Simulation summary

compound, symmetry, theory, result
tetragonal Ca2Cu4Ga3Mg, P-4m2, DFT (r2SCAN), unit cell volume 180.7 Å³; number of formula units Z 1
Cu(SCN)2, P-1, r²SCAN+rVV10, unit cell volume 116.9 Å³; number of formula units Z 1
BaSrNiWO6, F-43m, DFT-PBEsol, unit cell volume (40 atoms) 498.8 Å³
trigonal SSe3WZr, P3m1, GFN1-xTB (tight binding), unit cell volume (Z = 1) 124.7 Å³
orthorhombic GeSi3W2, Amm2, PET-OMAD-S (machine-learned potential), unit cell volume 165.1 Å³; number of formula units Z 2
Lu2Te3, Cmc21, r²SCAN+rVV10, unit cell volume (40 atoms) 1307 Å³; volume per atom 32.68 Å³
SiC5, P3m1, GFN1-xTB (tight binding), unit cell volume 43.64 Å³; number of atoms in the cell 6; volume per atom 7.273 Å³
trigonal AlMoNb, P3m1, MACE-MPA-0 (machine-learned potential), unit cell volume 48.89 Å³; number of atoms in the cell 3; volume per atom 16.30 Å³
monoclinic AuPdZn, Cm, r²SCAN+SOC, unit cell volume 182.8 Å³; number of atoms in the cell 12; volume per atom 15.23 Å³
orthorhombic BiSb3Sc5Te, Cmcm, DFT-PBEsol, unit cell volume (40 atoms) 992.9 Å³
monoclinic O5Os2, C2/c, DFT (r2SCAN), unit cell volume 304.4 Å³; number of formula units Z 4
monoclinic Li8O16Se3Te, P2, DFT (LDA), unit cell volume (Z = 1) 272.0 Å³; volume per atom 9.714 Å³